We ran r²SCAN with HSE06 band edges on an O vacancy defect in tetragonal scheelite VBiO4 (Δμ at the growth limit of lowest defect ΔHf) (remark: further charges may be stable) and found that its E_form at the VBM (q = +2) is -3.76 eV and its E_form at the VBM (q = +1) is -1.27 eV.